DFT results

At the r2SCAN+D3(BJ) level, CsRbZn2I6 in Cm (remark: doubtful: it includes the strain energy of another functional's geometry) shows an energy of mixing from CsZnI3 and RbZnI3 in the Cmc21 structure of 0.046 meV/atom.